First-principles data

Np3Tl2KO12 (space group R-3m) was studied in r²SCAN shifted to the HSE06 gap, where its refractive index at long wavelengths equals 2.21, its electronic permittivity equals 4.89, its refractive index at 589 nm equals 2.36, its birefringence at long wavelengths equals 0.076, its birefringence at 589 nm equals 0.182 and its onset of direct absorption at 1 per μm equals 3.07 eV.

Within r²SCAN+rVV10 shifted to the HSE06 gap, Sr3PbS4 (space group Pmmm) is found to have a refractive index at long wavelengths of 2.40, an electronic permittivity of 5.77, a refractive index at 589 nm of 2.60, a birefringence at long wavelengths of 0.162, a birefringence at 589 nm of 0.327 and a Abbe number of 7.5.

FrAs4O6At (space group P6/mmm) was studied in r²SCAN shifted to the HSE06 gap + SOC, where its refractive index at long wavelengths equals 2.13, its electronic permittivity equals 4.55, its refractive index at 589 nm equals 2.25, its birefringence at long wavelengths equals 0.164, its birefringence at 589 nm equals 0.210 and its Abbe number equals 12.

Within r²SCAN+rVV10 shifted to the HSE06 gap, C19H12CoN4O4 (space group Cc) is found to have a refractive index at long wavelengths of 1.87, an electronic permittivity of 3.52, a refractive index at 589 nm of 1.96, a birefringence at long wavelengths of 0.208, a birefringence at 589 nm of 0.246 and an onset of direct absorption at 1 per μm of 2.77 eV.